Crystal & Symmetry & Method & Fröhlich α for holes & Fröhlich α for electrons \\
\hline
Li6WN4 & P42/nmc & DFT-r2SCAN & 2.0 & 2.0 \\
MgCdTe2 & P3m1 & DFT-r2SCAN & 1.0 & 0.44 \\
BaPF$_7$ & P$\bar{1}$, #2 & DFT-r2SCAN & 22 & 5.8 \\
CdErCsTe$_3$ & Cmcm, #63 & DFT-r2SCAN & 1.7 & 1.8 \\
2H-molybdenum(IV) selenide & P6$_3$/mmc, #194 & DFT-r2SCAN & 0.032 & 0.026 \\